formula	method	remark	⟨Z*⟩ of O [e]	⟨Z*⟩ of Si [e]	⟨Z*⟩ of Te [e]
amorphous Si10Te90 oxide	r²SCAN+rVV10	a learned potential made the glass	-2.20	3.86	4.46